compound  symmetry  case  functional  conduction band minimum below the vacuum level [eV]
monoclinic CdMgTe₂(0 1 0) surface  #12  8.4 Å thick film  MS-B86bl  4.36